DFT results

* orthorhombic Hf$_3$Cr$_2$Ga$_6$ (Pmmn, #59): r²SCAN bulk modulus 112 GPa
* Pt4CuAl3 (P2/m): EAM (force field) (remark: doubtful: it relaxed to a cell whose proportions differ from the given one's by over 8%) bulk modulus 184 GPa
* Ba4Au3Ga (Pmm2): r²SCAN bulk modulus 30 GPa
* orthorhombic GaAlAsSb (Pmc2$_1$, #26): r²SCAN bulk modulus 63 GPa
* rhombohedral Ba$_9$Sn$_5$Br$_{16}$ (R$\bar{3}$m, #166): r²SCAN bulk modulus 29 GPa
* tetragonal Y$_4$CGe$_2$ (I4/mmm, #139): GGA-PBEsol bulk modulus 81 GPa
* hexagonal ZrMn$_6$Sn$_6$ (P6/mmm, #191): r²SCAN bulk modulus 69 GPa
* Ta3ZrC4 (Pmmm): PET-MAD-S 1.6 (machine-learned potential) bulk modulus 245 GPa
* orthorhombic Y$_2$Ni$_2$In (Cmmm, #65): r²SCAN bulk modulus 84 GPa
* L12 LaPd$_3$ (Pm$\bar{3}$m, #221): r²SCAN bulk modulus 120 GPa
* orthorhombic Ta$_3$MoCo$_2$B$_4$ (Pmm2, #25): r²SCAN bulk modulus 297 GPa
* tetragonal Hg$_4$SSe$_2$Te (P$\bar{4}$m2, #115): GGA-PBEsol bulk modulus 51 GPa